Computed values

According to GGA-PBEsol, IrRh2Co3 (space group P1, #1) has a cell volume (Z = 1) of 73.26 Å³.
At the r²SCAN level, Dy2CoGa6 (space group Fm-3m, #225) shows a cell volume of 630.4 Å³ and a number of atoms in the cell of 36.
At the GGA-PBEsol level, Zr2BS MAX phase shows a cell volume of 127.9 Å³ and a number of formula units Z of 2.
At the r²SCAN+rVV10 level, NiTa2Br12 (space group P-1, #2) shows a cell volume of 417.2 Å³ and a number of atoms in the cell of 15.
At the r²SCAN+rVV10 level, Pr10C4Br15 (space group P-1, #2) shows a cell volume (Z = 1) of 857.2 Å³.
At the r²SCAN+rVV10 level, Cs2NaNdI6 (space group Fm-3m, #225) shows a cell volume of 1845 Å³ and a number of formula units Z of 4.
According to GGA-PBEsol, TiNbAl6 (space group C2/m, #12) has a cell volume of 249.9 Å³ and a number of formula units Z of 2.
According to r²SCAN, CoMo17N36 (space group R3m, #160) has a cell volume (hexagonal axes, Z = 3) of 1526 Å³.
According to AM05, CaLaPS (space group R3m, #160) has a cell volume (hexagonal axes) of 303.7 Å³, a number of formula units Z of 3 and a volume per atom of 25.31 Å³.
According to r²SCAN+U, PuCl3 (space group P63/m, #176) has a cell volume of 204.8 Å³ and a number of atoms in the cell of 8.
According to PET-MAD-S 1.6 (machine-learned potential), Ag2CdSn (space group P21/m) has a cell volume of 160.7 Å³ and a number of atoms in the cell of 8.
According to GGA-PBE, AuAlSe2 (space group P3m1, #156) has a cell volume of 108.1 Å³ and a number of formula units Z of 1.
At the HSE level, Mg2La2Pd (space group I4/mmm) shows a cell volume of 277.4 Å³ and a number of formula units Z of 2.
At the r²SCAN+U level, SrMoF6 (space group Fm-3m, #225) shows a cell volume of 670.7 Å³ and a number of formula units Z of 4.
According to r²SCAN, FeSb (space group Pbcm, #57) has a cell volume (Z = 4) of 147.8 Å³ and a volume per atom of 18.47 Å³.
According to GGA-PBEsol, CdHgZn2Se4 (space group P3m1, #156) has a cell volume (8 atoms) of 202.6 Å³ and a volume per atom of 25.32 Å³.